Computed values

Zn3HgSSe3 (Pm) was studied in DFT-PBEsol, where its conventional cell volume equals 184.6 Å³ and its number of formula units Z equals 1.
AgTe3 (Im-3m) was studied in revPBE+D3(BJ), where its conventional cell volume equals 218.4 Å³ and its number of formula units Z equals 2.
Within WC, KNi$_{2}$Se$_{2}$ (I4/mmm, #139) is found to have a cell volume V of 195.1 Å³, a number of atoms in the cell of 10 and a volume per atom of 19.51 Å³.
Within SevenNet-l3i5 (machine-learned potential), FeB-type TiSi (Pnma, #62) is found to have a volume of the unit cell (Z = 4) of 119.4 Å³.
PmMg$_{3}$Bi$_{3}$ (P6$_{3}$/mmc, #194) was studied in DFT-r2SCAN, where its unit cell volume equals 449.4 Å³, its number of formula units Z equals 2 and its volume per atom equals 32.10 Å³.
Within MACE-MPA-0+D3(BJ) (machine-learned potential), Sb$_{4}$S$_{3}$Se$_{2}$Te (P3m1, #156) is found to have a cell volume of 264.4 Å³, a number of formula units Z of 1 and a volume per atom of 26.44 Å³.
Cs2K2Mg4Sb3As (I4mm) was studied in DFT-PBEsol, where its unit-cell volume equals 781.1 Å³ and its number of formula units Z equals 2.
Within LAK, WIr (P4/mmm, #123) is found to have a unit cell volume of 30.19 Å³ and a number of atoms in the cell of 2.
Within DFT-PBE, PbH$_{2}$ (Fm-3m, #225) is found to have a volume of the unit cell of 179.6 Å³ and a number of atoms in the cell of 12.
La$_{3}$CoIn (Pm-3m, #221) was studied in DFT-r2SCAN, where its volume of the unit cell (5 atoms) equals 149.0 Å³.
CrTiF8 (C2/c, #15) was studied in r2SCAN+U+rVV10, where its unit cell volume (80 atoms) equals 976.8 Å³.
zincblende GaP was studied in DFT-PBEsol, where its volume of the unit cell (8 atoms) equals 160.9 Å³.
Within r2SCAN+rVV10, Cs$_{2}$K$_{3}$Zn$_{5}$As$_{5}$ (Cm, #8) is found to have a unit-cell volume of 826.8 Å³ and a number of atoms in the cell of 30.
InGaNSb (P3m1) was studied in DFT-PBEsol, where its volume of the unit cell (4 atoms) equals 85.36 Å³.
ZnIn$_{2}$TiO$_{6}$ (R3, #146) was studied in DFT-r2SCAN, where its unit cell volume (hexagonal axes) equals 347.0 Å³, its number of atoms in the cell equals 30 and its volume per atom equals 11.57 Å³.
Within DFT-r2SCAN, Hg2CdS3 (C2) is found to have a conventional cell volume of 292.9 Å³ and a number of atoms in the cell of 12.